Calculated properties

CaAgAuIn (space group No. 216) by r2SCAN meta-GGA => E_above_hull 87 meV/atom, cohesive energy 3.18 eV/atom, N(EF) 0.38 per eV per atom, bare linear specific-heat coefficient γb 3.56 mJ/(mol K²), ρ 8.97 g/cm^3, formation energy E_f calculated with spin–orbit coupling (SOC) -0.488 eV/atom
Ni6Ga3Al (space group No. 11) by r2SCAN meta-GGA => E_above_hull 49 meV/atom, cohesive energy 4.38 eV/atom, N(EF) 0.58 per eV per atom, bare linear specific-heat coefficient γb 13.7 mJ/(mol K²), ρ 8.45 g/cm^3
anti-rutile Ti2N by r2SCAN meta-GGA => molar heat capacity at constant volume at 50 K 3.9 J/(mol K), molar heat capacity at constant volume at 100 K 20.1 J/(mol K), molar heat capacity at constant volume at 200 K 45.0 J/(mol K), molar heat capacity at constant volume at 298 K 57.6 J/(mol K), molar heat capacity at constant volume at 600 K 69.6 J/(mol K), molar heat capacity at constant volume at 1000 K 72.9 J/(mol K)
tetragonal PdBi2 by r2SCAN+rVV10 => lattice vibrational entropy at 50 K 40.8 J/(mol K), lattice vibrational entropy at 100 K 83.7 J/(mol K), lattice vibrational entropy at 200 K 132.9 J/(mol K), lattice vibrational entropy at 298 K 162.3 J/(mol K), lattice vibrational entropy at 600 K 214.5 J/(mol K), lattice vibrational entropy at 1000 K 252.6 J/(mol K)
Cu2ZnMnTe4 (space group No. 121) by r2SCAN+rVV10 => E_above_hull 76 meV/atom, cohesive energy 3.17 eV/atom, N(EF) 0.51 per eV per atom, bare linear specific-heat coefficient γb 9.68 mJ/(mol K²), ρ 5.89 g/cm^3, formation energy E_f calculated with spin–orbit coupling (SOC) -0.242 eV/atom
Ba3Ag2N (space group No. 15) by r2SCAN meta-GGA => E_above_hull 105 meV/atom, cohesive energy 3.11 eV/atom, N(EF) 0.45 per eV per atom, bare linear specific-heat coefficient γb 6.42 mJ/(mol K²), ρ 5.21 g/cm^3
HfRhAuZn (space group No. 119) by r2SCAN meta-GGA => E_above_hull 75 meV/atom, cohesive energy 4.79 eV/atom, N(EF) 0.12 per eV per atom, bare linear specific-heat coefficient γb 1.12 mJ/(mol K²), ρ 14.08 g/cm^3, formation energy E_f calculated with spin–orbit coupling (SOC) -0.634 eV/atom
Pr3Os2O10 (space group C2/m) by r2SCAN meta-GGA => E_above_hull 0.0 meV/atom, N(EF) 0.22 per eV per atom, bare linear specific-heat coefficient γb 7.8 mJ/(mol K²), ρ 8.24 g/cm^3, total mag. moment w/o 4f contribution 0.00 μB per formula unit, formation energy E_f calculated with spin–orbit coupling (SOC) -2.452 eV/atom